{"compound": "Ba2ThS6", "space_group": "P42/nmc", "method": "r2SCAN+rVV10", "constant-volume heat capacity at 50 K [J/(mol K)]": 76.5, "constant-volume heat capacity at 100 K [J/(mol K)]": 144.9, "constant-volume heat capacity at 200 K [J/(mol K)]": 192.6, "constant-volume heat capacity at 298 K [J/(mol K)]": 207.9, "constant-volume heat capacity at 600 K [J/(mol K)]": 219.6, "constant-volume heat capacity at 1000 K [J/(mol K)]": 223.2}
{"compound": "Ga2NAs", "space_group": "R3m, no. 160", "method": "PET-OMAD-S (machine-learned potential)", "lowest Γ-point phonon frequency excluding acoustic modes (imaginary reported as negative) [cm^-1]": 80.80, "mean linear thermal expansivity at room temperature [ppm/K]": 9.399, "linear thermal expansion coefficient perpendicular to the c axis at room temperature [ppm/K]": 15.91, "linear expansion coefficient α∥c at room temperature [ppm/K]": -3.627, "overall Grueneisen parameter (T = 300 K)": 1.222, "Cp at room temperature [J/(mol K)]": 87.52}
{"compound": "Sc-Au-In compound Sc4Au5In", "space_group": "P4/mmm, no. 123", "method": "r²SCAN", "E_hull [meV per atom]": 81, "cohesive energy Ec [eV/atom]": 4.33, "N(EF) [per eV per atom]": 0.54, "unenhanced Sommerfeld coefficient γ [mJ/(mol K²)]": 12.8, "density [g/cc]": 10.88, "energy of formation including the spin-orbit interaction [eV/atom]": -0.789}
{"compound": "NaNiAsO4", "space_group": "R-3", "method": "r2SCAN+U", "vib. entropy (50 K) [J/(mol K)]": 14.7, "vib. entropy (100 K) [J/(mol K)]": 44.8, "vib. entropy (200 K) [J/(mol K)]": 104.3, "vib. entropy (298 K) [J/(mol K)]": 151.9, "vib. entropy (600 K) [J/(mol K)]": 256.2, "vib. entropy (1000 K) [J/(mol K)]": 340.2}
{"compound": "calcium yttrium sulfide Ca5YS6", "space_group": "C2/m, no. 12", "method": "r²SCAN", "E_hull [meV per atom]": 13, "cohesive energy Ec [eV/atom]": 5.10, "N(EF) [per eV per atom]": 0.20, "unenhanced Sommerfeld coefficient γ [mJ/(mol K²)]": 5.6, "density [g/cc]": 2.95}
{"compound": "Rh-Sn compound RhSn2", "space_group": "Cmce, no. 64", "system": "+2% uniaxial strain parallel to [100]", "method": "PBEsol+DMFT", "Sommerfeld coefficient γ [mJ/(mol K²)]": 2.427}
{"compound": "barium lutetium platinum oxide Ba4LuPt3O12", "space_group": "C2/m, no. 12", "method": "r²SCAN", "E_hull [meV per atom]": 5, "cohesive energy Ec [eV/atom]": 5.30, "N(EF) [per eV per atom]": 0.40, "unenhanced Sommerfeld coefficient γ [mJ/(mol K²)]": 18.8, "density [g/cc]": 8.37, "energy of formation including the spin-orbit interaction [eV/atom]": -2.140}
{"compound": "Mo-Co-Pt compound MoCo5Pt6", "space_group": "Immm, no. 71", "system": "at a pressure of 4 GPa", "method": "PBEsol+DMFT", "Sommerfeld coefficient γ [mJ/(mol K²)]": 141.1}